| formula | symmetry | system | functional | remark | result | experimental value |
|---|---|---|---|---|---|---|
| VB₂ on AlN (000-1) | - | - | r²SCAN with HSE06 band edges | this method failed its lab check | electron Schottky barrier 2.40 eV; hole Schottky barrier 3.21 eV | - |
| Ag2Al2SeS3 | C2 | Cd on Al's site | r²SCAN, against HSE06's band edges | - | donor depth below Ec 2.64 eV; acceptor charge transition level referenced to the VBM 0.30 eV; min(ET − EV, EC − ET) for the deepest defect level 0.30 eV | - |
| La₆CoRhIr₂ intermetallic | R3 | - | DFT-r2SCAN | - | σ_abs/V for a small spherical nanoparticle in water at λ = 400–700 nm 14 μm²/μm³; σ_abs/V for a small spherical nanoparticle in water at λ = 700–1350 nm 5.4 μm²/μm³ | - |
| Y₆MgCo₂ intermetallic | Immm | - | DFT-r2SCAN | - | 4d orbital population per Y atom (occupied states) 2.2; centroid of the occupied Y 4d PDOS (EF = 0) -1.26 eV; 3d orbital population per Co atom (occupied states) 7.9; centroid of the occupied Co 3d PDOS (EF = 0) -1.76 eV | - |
| TaRuRhZn intermetallic | F-43m | - | DFT-r2SCAN | - | CIELAB lightness 76; color coordinate a* 4; CIELAB yellow-blue coordinate b* 0.00; CIELAB chroma 4 | - |
| potassium strontium uranium bromide KSrUBr₆ | P-31c | - | r²SCAN+U | - | occupied Br 4p band center relative to the valence band maximum -3.28 eV | - |
| lanthanum hafnium oxide La₂Hf₂O₇ | Cmc2₁ | - | DFT-HSE06 | - | calculated Eg (direct) 5.67 eV; calculated band gap with SOC 5.63 eV; calculated Eg^dir (with SOC) 5.63 eV | La2Hf2O7 (pyrochlore, Fd-3m): optical gap = 5.55 eV (film, indirect, annealed at 950 C, transmittance Tauc plot) |
| CuTiS2 | P3m1 | double counting: fixed, bands: r2scan, kelvin: 600 | r²SCAN+DMFT at 600 K with a fixed double counting | - | spectral weight on magnetic ions normalised to the total at the poorer edge of the DMFT energy gap, assigned 0 if there is no gap or a broad band sets it 0.00 % | - |
| EuRu2Si2 | I4/mmm | - | PBEsol+SOC | - | net magnetization 1.35 Bohr magnetons per atom | - |
| hcp Au | - | +1% uniaxial strain parallel to [11-20] | HSE12s | doubtful: the k-mesh, or the interpolation on it, may be too coarse; without LO-TO splitting | ω_max(Γ) 140 cm-1 | - |
| C₁₁H₁₇NO₉Zn | P1 | - | r²SCAN + SOC | - | spin splitting of the valence band 0.00 meV; conduction-band spin splitting 0.00 meV | - |
| calcium protactinium plutonium nitride Ca₂PaPuN₄ | P2/m | - | DFT-r2SCAN | - | Ca-3d N(EF) per eV per Ca atom 0.074; Pa-6d N(EF) per eV per Pa atom 0.052; Pa-5f N(EF) per eV per Pa atom 0.090; Pu-6d N(EF) per eV per Pu atom 0.081; Pu-5f N(EF) per eV per Pu atom 0.26; N-2p N(EF) per eV per N atom 0.021 | - |